Simulation summary

formula  space group  theory  result
ZnNiY  P-62m  r2SCAN  bare conduction-electron plasma energy Ep 3.84 eV; minimum unscreened plasma energy over polarizations 3.20 eV; energy of the lowest plasmon mode 14.00 eV; plasmonic figure of merit −ε′/ε″ at 633 nm 0.28; total solar absorptance of an opaque surface 36 %; visible light transmission (VLT) through a 10 nm film 26 %
Al9Rh3La2  Cmcm  r2SCAN  bare conduction-electron plasma energy Ep 2.80 eV; minimum unscreened plasma energy over polarizations 2.10 eV; energy of the lowest plasmon mode 15.53 eV; total solar absorptance of an opaque surface 49 %; visible light transmission (VLT) through a 10 nm film 18 %; hyperbolic window width 0.00 eV
BiLaS  I4/mmm  r2SCAN+rVV10  bare conduction-electron plasma energy Ep 4.92 eV; minimum unscreened plasma energy over polarizations 0.80 eV; energy of the lowest plasmon mode 11.82 eV; total solar absorptance of an opaque surface 45 %; hyperbolic window width 1.54 eV
MnBa2S4  I4/mmm  r2SCAN+rVV10  bare conduction-electron plasma energy Ep 2.21 eV; minimum unscreened plasma energy over polarizations 1.21 eV; energy of the lowest plasmon mode 10.97 eV; total solar absorptance of an opaque surface 71 %; visible light transmission (VLT) through a 10 nm film 56 %; hyperbolic window width 0.31 eV
AgPt2B  R-3m  r2SCAN  bare conduction-electron plasma energy Ep 4.97 eV; energy of the lowest plasmon mode 19.05 eV; plasmonic figure of merit −ε′/ε″ at 633 nm 0.49; total solar absorptance of an opaque surface 42 %; visible light transmission (VLT) through a 10 nm film 35 %; hyperbolic window width 0.00 eV
Zn2NbTi5  I4/mmm  r2SCAN  bare conduction-electron plasma energy Ep 3.44 eV; minimum unscreened plasma energy over polarizations 2.48 eV; energy of the lowest plasmon mode 17.13 eV; total solar absorptance of an opaque surface 42 %; visible light transmission (VLT) through a 10 nm film 21 %; hyperbolic window width 0.00 eV
Al2CuBa  R-3m  r2SCAN  bare conduction-electron plasma energy Ep 4.36 eV; minimum unscreened plasma energy over polarizations 3.11 eV; energy of the lowest plasmon mode 10.69 eV; total solar absorptance of an opaque surface 50 %; visible light transmission (VLT) through a 10 nm film 39 %; hyperbolic window width 0.00 eV
Zr4GaS8  R-3m  r2SCAN+rVV10  bare conduction-electron plasma energy Ep 2.11 eV; minimum unscreened plasma energy over polarizations 1.00 eV; energy of the lowest plasmon mode 19.02 eV; total solar absorptance of an opaque surface 70 %; visible light transmission (VLT) through a 10 nm film 54 %; hyperbolic window width 0.13 eV
AlPd2Y  P63/mmc  r2SCAN  bare conduction-electron plasma energy Ep 5.18 eV; minimum unscreened plasma energy over polarizations 4.27 eV; energy of the lowest plasmon mode 13.02 eV; plasmonic figure of merit −ε′/ε″ at 633 nm 0.97; total solar absorptance of an opaque surface 35 %; visible light transmission (VLT) through a 10 nm film 54 %
Ba2In2Ge  C2/m  r2SCAN  bare conduction-electron plasma energy Ep 2.36 eV; minimum unscreened plasma energy over polarizations 1.51 eV; energy of the lowest plasmon mode 10.22 eV; total solar absorptance of an opaque surface 54 %; visible light transmission (VLT) through a 10 nm film 32 %; hyperbolic window width 0.00 eV
AuK2  I4/mcm  r2SCAN  bare conduction-electron plasma energy Ep 2.64 eV; minimum unscreened plasma energy over polarizations 2.29 eV; energy of the lowest plasmon mode 1.39 eV; above-plasmon transparency window width 0.53 eV; total solar absorptance of an opaque surface 59 %; visible light transmission (VLT) through a 10 nm film 73 %
ZnP3  Pmmn  r2SCAN  bare conduction-electron plasma energy Ep 4.47 eV; minimum unscreened plasma energy over polarizations 0.38 eV; energy of the lowest plasmon mode 2.22 eV; onset of interband transitions 1.35 eV; above-plasmon transparency window width 0.00 eV; total solar absorptance of an opaque surface 56 %
Al2Ag3La  Cmcm  r2SCAN  bare conduction-electron plasma energy Ep 3.53 eV; minimum unscreened plasma energy over polarizations 3.27 eV; energy of the lowest plasmon mode 10.99 eV; plasmonic figure of merit −ε′/ε″ at 633 nm 0.16; total solar absorptance of an opaque surface 42 %; visible light transmission (VLT) through a 10 nm film 27 %
LaFeSi2  R-3m  r2SCAN  bare conduction-electron plasma energy Ep 3.03 eV; energy of the lowest plasmon mode 15.08 eV; total solar absorptance of an opaque surface 49 %; visible light transmission (VLT) through a 10 nm film 32 %; mean interband ε″ (800–2500 nm) 31
Ti2Zr3Ge3  P63/mcm  r2SCAN  bare conduction-electron plasma energy Ep 2.54 eV; minimum unscreened plasma energy over polarizations 2.26 eV; energy of the lowest plasmon mode 18.00 eV; total solar absorptance of an opaque surface 48 %; visible light transmission (VLT) through a 10 nm film 19 %; hyperbolic window width 0.00 eV
Sn2Au6Sr3Si  P-3m1  r2SCAN  bare conduction-electron plasma energy Ep 3.83 eV; minimum unscreened plasma energy over polarizations 3.62 eV; energy of the lowest plasmon mode 11.20 eV; plasmonic figure of merit −ε′/ε″ at 633 nm 0.14; total solar absorptance of an opaque surface 44 %; visible light transmission (VLT) through a 10 nm film 30 %
AuAg3Sr  Cmcm  r2SCAN  bare conduction-electron plasma energy Ep 4.91 eV; minimum unscreened plasma energy over polarizations 4.63 eV; energy of the lowest plasmon mode 7.66 eV; plasmonic figure of merit −ε′/ε″ at 633 nm 0.73; total solar absorptance of an opaque surface 30 %; visible light transmission (VLT) through a 10 nm film 41 %
Sn6Cu6Sr  Immm  r2SCAN  bare conduction-electron plasma energy Ep 4.87 eV; minimum unscreened plasma energy over polarizations 4.11 eV; energy of the lowest plasmon mode 13.63 eV; plasmonic figure of merit −ε′/ε″ at 633 nm 0.48; total solar absorptance of an opaque surface 28 %; visible light transmission (VLT) through a 10 nm film 16 %
Sn4Au2Pt  C2/m  r2SCAN  bare conduction-electron plasma energy Ep 6.13 eV; minimum unscreened plasma energy over polarizations 5.33 eV; energy of the lowest plasmon mode 13.04 eV; plasmonic figure of merit −ε′/ε″ at 633 nm 0.40; total solar absorptance of an opaque surface 30 %; visible light transmission (VLT) through a 10 nm film 17 %
Ta2NiAs  Amm2  r2SCAN  bare conduction-electron plasma energy Ep 3.65 eV; minimum unscreened plasma energy over polarizations 3.45 eV; energy of the lowest plasmon mode 21.15 eV; total solar absorptance of an opaque surface 46 %; visible light transmission (VLT) through a 10 nm film 20 %; hyperbolic window width 0.00 eV
Ag4Zn2Al  Cmmm  r2SCAN  bare conduction-electron plasma energy Ep 6.82 eV; minimum unscreened plasma energy over polarizations 6.32 eV; energy of the lowest plasmon mode 9.42 eV; plasmonic figure of merit −ε′/ε″ at 633 nm 0.64; total solar absorptance of an opaque surface 25 %; visible light transmission (VLT) through a 10 nm film 25 %
FeMnSi  P3m1  r2SCAN  bare conduction-electron plasma energy Ep 1.25 eV; minimum unscreened plasma energy over polarizations 1.16 eV; energy of the lowest plasmon mode 22.72 eV; total solar absorptance of an opaque surface 47 %; visible light transmission (VLT) through a 10 nm film 17 %; hyperbolic window width 0.00 eV
Ga5NiY  P4/mmm  r2SCAN  bare conduction-electron plasma energy Ep 5.87 eV; minimum unscreened plasma energy over polarizations 4.51 eV; energy of the lowest plasmon mode 14.66 eV; total solar absorptance of an opaque surface 35 %; visible light transmission (VLT) through a 10 nm film 14 %; hyperbolic window width 0.00 eV
SnSc4SbO  Cmcm  r2SCAN  bare conduction-electron plasma energy Ep 2.51 eV; minimum unscreened plasma energy over polarizations 2.11 eV; energy of the lowest plasmon mode 15.53 eV; total solar absorptance of an opaque surface 55 %; visible light transmission (VLT) through a 10 nm film 34 %; hyperbolic window width 0.00 eV